Simulation summary

1. TaZnAl (Amm2): DFT-r2SCAN elastic constant C44 122 GPa, elastic constant C55 117 GPa, elastic constant C66 119 GPa